Simulation summary

RuTaO4 [Pmn21] | PBEsol | cell volume V (Z = 2) 133.7 Å³